Calculations on silicon tetrahydride (I4̄3m) with HSE06+D3 (remark: doubtful: two programs disagree under rVV10) yield a volume of the conventional unit cell of 140.7 Å³, a number of atoms in the cell of 10 and a volume per atom of 14.07 Å³.

With r2SCAN+rVV10, we obtain for NiMn2VO6 (R-3) a volume of the unit cell (hexagonal axes, 60 atoms) of 579.6 Å³ and a volume per atom of 9.660 Å³.

Calculations on rhodium aluminide (P2/m) with HSE06 yield a unit-cell volume (6 atoms) of 82.30 Å³.

With MS-B86bl, we obtain for SrAuO₂ (C2/m) a unit-cell volume (16 atoms) of 262.9 Å³.

Calculations on URe2 (P63/mmc) with MACE-MPA-0 (machine-learned potential) yield a unit cell volume (Z = 4) of 217.6 Å³ and a volume per atom of 18.13 Å³.

With r2SCAN+rVV10, we obtain for CaGe₅Br₁₂ (C2/m) a volume of the conventional unit cell of 1067 Å³ and a number of formula units Z of 2.

With r2SCAN+rVV10, we obtain for RbBiO₂ (R3̄m) a cell volume V (hexagonal axes) of 219.5 Å³ and a number of formula units Z of 3.

Calculations on Zn₂Al₂TaN₅ (P2₁) with r2SCAN yield a volume of the unit cell of 232.8 Å³, a number of formula units Z of 2 and a volume per atom of 11.64 Å³.

Calculations on Sn2CSe6 (C222) with PBE yield a unit cell volume of 631.7 Å³ and a number of atoms in the cell of 18.

Calculations on CoPtCu2 (I-4m2) with PBEsol yield a volume of the conventional unit cell of 97.82 Å³, a number of atoms in the cell of 8 and a volume per atom of 12.23 Å³.

With LAK, we obtain for Hf2NbCN2 (Imm2) a unit cell volume (12 atoms) of 141.7 Å³ and a volume per atom of 11.81 Å³.

With r2SCAN+rVV10, we obtain for Cs2Na3ScTe4 (C222) a unit cell volume of 764.4 Å³, a number of atoms in the cell of 20 and a volume per atom of 38.22 Å³.

Calculations on fluorite-type PtSn₂ (Fm3̄m) with WC yield a volume of the conventional unit cell (12 atoms) of 274.6 Å³ and a volume per atom of 22.89 Å³.

With HSE06, we obtain for Ta₅Nb₃O₁₂ (P1) a unit-cell volume of 271.4 Å³ and a number of atoms in the cell of 20.

Calculations on Hg₃Mg₅S₇Se (P3m1) with r2SCAN yield a volume of the unit cell of 389.1 Å³, a number of formula units Z of 1 and a volume per atom of 24.32 Å³.

Calculations on Mn2RhAu (I4/mmm) with r2SCAN yield a conventional cell volume (8 atoms) of 118.9 Å³ and a volume per atom of 14.86 Å³.